DFT results

At the r2SCAN, harmonic, at constant volume level, ThTe (Pm-3m) (at: M) shows a C_V(298 K) from r2SCAN harmonic phonons of 49.0 J/(mol K).